Computed values

## FeAl (P4/mmm)
r2SCAN meta-GGA results
formation energy from the elements: -0.20 eV per atom
experiment: FeAl (B2, Pm-3m): formation enthalpy = -50 kJ/mol

## Ba<sub>2</sub>PmSbO<sub>6</sub> (Fm-3m)
r2SCAN meta-GGA results
formation energy from the elements: -2.88 eV per atom